Computed values

CaNi2Sn (Pmma), 119Sn Mössbauer spectrum; DFT-r2SCAN; δ_IS (Sn, rel. to CaSnO₃ or SnO₂) 1.92 mm/s; Mössbauer quadrupole splitting of tin -0.81 mm/s; principal component of the electric field gradient at the tin site 9.70 ×10²¹ V/m²; EFG asymmetry parameter η at the Sn site 0.28
Rb₃Pu₃SnSe₈ (R3̄m, no. 166), recoil-free γ-ray resonance absorption by tin-119; r2SCAN+rVV10; δ_IS (Sn, rel. to CaSnO₃ or SnO₂) 2.06 mm/s; Mössbauer quadrupole splitting of tin 0.13 mm/s; principal component of the electric field gradient at the tin site -1.55 ×10²¹ V/m²; EFG asymmetry parameter η at the Sn site 0.00
vacancy-ordered double perovskite potassium hexachlorostannate (Fm3̄m, no. 225), recoil-free γ-ray resonance absorption by tin-119; r2SCAN+rVV10; δ_IS (Sn, rel. to CaSnO₃ or SnO₂) 0.65 mm/s; Mössbauer quadrupole splitting of tin 0.00 mm/s